Computed values

Calculations on ScAgO2 [P63/mmc] with DFT-r2SCAN yield an atomic volume of 13.9 Å³ per atom.